{"compound": "Zr3Mo3C2N4", "space_group": "P-3m1", "method": "PET-MAD-S 1.6 (machine-learned potential)", "unit cell volume (Z = 1) [Å³]": 140.3}
{"compound": "Ca2H2O2ClBr", "space_group": "P3m1", "method": "DFT-r2SCAN", "unit cell volume [Å³]": 132.7, "number of formula units Z": 1}